Computed values

compound, symmetry, case, experiment, theory, remark, electronic heat capacity coefficient γ [mJ/(mol K²)]
La2Ni2SnSiAs2, P4mm, +0.5% biaxial strain in the (001) plane, -, PBEsol+DMFT, -, 13.424
MgYFe4, F-43m, -, -, PBEsol+DMFT, -, 177.72
SrTiPt, P4/nmm, -, -, PBEsol+DMFT, -, 7.140
NbCo3, Pmmn, -, -, PBEsol+DMFT, -, 24.072
hcp Ru, P63/mmc, -, Sommerfeld coefficient = 2.8 mJ/(mol K²) (A3), PBEsol+DMFT, -, 2.217
Ti2NbZn3, P4/mmm, "(110) slab, 4.0 Å film", -, PBEsol+DMFT, "doubtful: the k-mesh, or the interpolation on it, may be too coarse", 57.288
PdNi6, R-3m, -, -, PBEsol+DMFT, -, 164.85
Hf2NbSb, P4/mmm, -, -, PBEsol+DMFT, -, 5.912
BiNiO3, R-3c, -, -, PBEsol+DMFT, -, 13.020
TaAlCo4, F-43m, on the lattice of TaNiCo4, -, PBEsol+DMFT, -, 24.570
Mg2NbO3, Immm, on the lattice of Mg2VO3, -, PBEsol+DMFT, -, 12.636
AgNiS2, P63/mmc, +0.75% biaxial strain in the (0001) plane, -, PBEsol+DMFT, -, 8.624
3R-NbS2, R3m, -, "NbS2 (2H, P63/mmc): Sommerfeld coefficient = 18 mJ/(mol K²) (approximate value)", PBEsol+DMFT, -, 7.395
Ru2Co, P63/mmc, -, -, PBEsol+DMFT, -, 22.623
rock-salt TiC, -, -, Sommerfeld coefficient = 0.51 mJ/(mol K²) (B1 (NaCl type)), PBEsol+DMFT, -, 0.690
V4InC2Sb, P-6m2, -, -, PBEsol+DMFT, -, 18.136
GeV2C2Sn, I-4m2, -, -, PBEsol+DMFT, -, 38.292
Hf3MoN3, R3m, at 6 GPa, -, PBEsol+DMFT, -, 12.754
TiCoNi, I4mm, at 7.5 GPa, -, PBEsol+DMFT, -, 20.937
Mo2Al3, Fdd2, on the lattice of Nb2Al3, -, PBEsol+DMFT, -, 9.820
Hf2PdCu, P4/mmm, "(110) surface, 4.6 Å film", -, PBEsol+DMFT, -, 16.016
NbFe2In, Fm-3m, -, -, PBEsol+DMFT, -, 3.272
Y3Rh2NiIn3, P-62m, -, -, PBEsol+DMFT, -, 11.988
TiRu, Cmmm, -, -, PBEsol+DMFT, -, 3.982